First-principles data

At the r²SCAN+rVV10 level, monoclinic Rb2Ca3Br8 [C2/m, no. 12] shows a unit cell volume of 978.1 Å³ and a number of atoms in the cell of 26.